First-principles data

Heusler HfCo2Sn (Fm-3m) | PBEsol+DMFT | electronic heat capacity coefficient γ 22.252 mJ/(mol K²)
CaLaRh (R-3m) | r2SCAN+rVV10 | energy above hull 100 meV/atom | cohesive energy 4.51 eV/atom | states at Fermi level 0.34 per eV per atom | unenhanced Sommerfeld coefficient 2.43 mJ/(mol K²) | density 4.99 g/cm³
Pt2Ag4Au3 (C2/m) | r2SCAN | energy above hull 31 meV/atom | cohesive energy 3.72 eV/atom | states at Fermi level 0.33 per eV per atom | unenhanced Sommerfeld coefficient 7.11 mJ/(mol K²) | density 15.53 g/cm³ | formation energy with spin-orbit coupling -0.037 eV/atom
Hf4Ni3As8 (P-4m2) | PBEsol+DMFT at 600 K with a fixed double counting | magnetic ions' share of the states at the poorer edge of the gap by DMFT, taken as 0 if there is no gap or a wide band sets it 0.00 % | electronic heat capacity coefficient by DMFT 9.4 mJ/(mol K²)
amorphous iron-yttrium-silicon (61 at.% Fe, 21 at.% Y and 18 at.% Si) | r2SCAN (remark: a learned potential made the glass) | vibrational entropy at 300 K 3.72 k_B per atom | zero-point energy 35.9 meV/atom
VCr2 (I4/mmm) | PBEsol+DMFT | electronic heat capacity coefficient γ 3.690 mJ/(mol K²)
Ce2Pt7Si4 (Pnma) | r2SCAN | energy above hull 16 meV/atom | cohesive energy 6.18 eV/atom | states at Fermi level 0.55 per eV per atom | unenhanced Sommerfeld coefficient 16.9 mJ/(mol K²) | density 13 g/cm³ | formation energy with spin-orbit coupling -1.047 eV/atom
Ta2Nb10InSn3 (Pmmm) | r2SCAN | energy above hull 33 meV/atom | cohesive energy 5.93 eV/atom | states at Fermi level 1.30 per eV per atom | unenhanced Sommerfeld coefficient 49.1 mJ/(mol K²) | density 9.80 g/cm³ | formation energy with spin-orbit coupling -0.160 eV/atom